Calculated properties

HSE predicts that F on Se's site in RhSbSe (P213) (remark: further charges may be stable) has a (1+/0) donor level above the valence band of 1.14 eV and a donor ionization energy (1+/0) of 0.05 eV. r2SCAN+rVV10 with HSE06 band edges predicts that Zn on P's site in Sr2ZnP2 (Ibam) has a (3+/2+) triple donor level above the valence band of 0.12 eV, a (3+/2+) triple donor level below the conduction band of 1.28 eV, a (2+/1+) double donor level above the valence band of 0.47 eV and a (2+/1+) double donor level below the conduction band of 0.93 eV. r²SCAN predicts that the (V(Zr) + Nb(Zr)) complex in monoclinic zirconium dioxide (P2_1/c, monoclinic) (remark: the host may rearrange around Nb_Zr–v_Zr(+1); the host may rearrange around Nb_Zr–v_Zr(0)) has a (1+/0) donor level above the valence band of 0.81 eV. r2SCAN with HSE06 band edges predicts that the point defect C(O) in brookite (titania) (site 8c at 0.18 0.51 0.35) (remark: further charges may be stable) has a (4+/2−) transition level above the valence band of 2.91 eV and a (4+/2−) transition level below the conduction band of 0.96 eV. r2SCAN with HSE06 band edges predicts that the point defect V(Se) in copper zinc gallium selenide CuZnGaSe3 (Cm, monoclinic) (site 2a at 0.5 0 0.76) (remark: further charges may be stable) has a (2+/0) transition level above the valence band of 0.17 eV and a (2+/0) transition level below the conduction band of 1.02 eV. r2SCAN with HSE06 band edges predicts that the point defect F(O) in lithium metagermanate (Li2GeO3) (Cmc2_1, orthorhombic) (site 8b at 0.15 0.18 0.4) has a (1+/1−) transition level above the valence band of 4.04 eV and a (1+/1−) transition level below the conduction band of 1.63 eV. HSE gives interstitial Cd in Cd2B2O5 (P-1) (remark: further charges may be stable) a (2+/0) transition level above the valence band of 3.30 eV and a (2+/0) transition level below the conduction band of 1.06 eV. HSE gives the point defect H(i) in Aurivillius-phase Bi2W2O9 (Pbcn, orthorhombic) (remark: further charges may be stable) a (1+/1−) transition level above the valence band of 3.07 eV and a (1+/1−) transition level below the conduction band of 0.49 eV.